[PBEsol] SnCd4Se5 in I-4: B_0 = 47 GPa
[r2SCAN+rVV10] BeSiN2(010) (Pna2_1)/InSe(0001) (P6_3/mmc) interface: work of interfacial separation = 0.342 J/m2, shortest film–substrate distance = 2.81 Å, interface dipole Δ = 0.547 eV
[HSE06] cubic CaSiO3 perovskite, -4.5% uniaxial strain along [001], other dimensions held: calculated VBM–CBM gap = 6.56 eV
[rVV10] GeSSe in P-3m1: wavenumber of the lowest-lying optical phonon at the Brillouin zone centre (negative if imaginary) = 26.40 cm⁻¹
[HSE06 + spin-orbit coupling] interface of In0.375Al0.375Ga0.25As0.8125P0.1875 with In0.6875Al0.3125As0.25P0.75, coherently strained to (001)-oriented GaP0.375Sb0.625: CBO (In0.6875Al0.3125As0.25P0.75 − In0.375Al0.375Ga0.25As0.8125P0.1875) = 0.118 eV, VBO (In0.375Al0.375Ga0.25As0.8125P0.1875 − In0.6875Al0.3125As0.25P0.75) = 0.232 eV, calculated band gap of In0.375Al0.375Ga0.25As0.8125P0.1875 = 1.351 eV, calculated band gap of In0.6875Al0.3125As0.25P0.75 = 1.700 eV
[HSEsol] Tl2ReBr6 in C2/m, freestanding sheet, 1 layer (remark: not the ground state): total magnetic moment per atom = 0.33 μB per atom
[PBEsol] LiMgFeO3 in Imm2 (remark: doubtful: it relaxed to a cell whose proportions differ from the given one's by over 8%): total magnetic moment per atom = 0.00 μB per atom
[RPBE] LaNi4Zn8 (100) surface in I4/mmm: DFT-RPBE adsorption energy E_ads of H = -0.26 eV, DFT-RPBE adsorption energy E_ads of S = -2.27 eV, DFT-RPBE ΔΔE_ads(H − S) = 2.00 eV